Computed values

With r2SCAN+rVV10, we obtain for amorphous Si89N11 (density 2.247 g/cm³) (remark: a learned potential made the glass) a Cahill–Pohl κ_min at 300 K of 1.1 W/m-K, a κ_min (Cahill-Pohl, high-T limit) of 1.3 W/m-K, a longitudinal sound speed c_L of 7.68 km s⁻¹ and a shear wave speed of 4.60 km s⁻¹.

Calculations on amorphous As30Ge20Sb20Te30 with r2SCAN+rVV10 (remark: a learned potential made the glass; its conductivities tend to be high) yield a Cahill–Pohl κ_min at 300 K of 0.29 W/m-K, a κ_min (Cahill-Pohl, high-T limit) of 0.30 W/m-K, a longitudinal sound speed c_L of 2.52 km s⁻¹ and a shear wave speed of 1.37 km s⁻¹.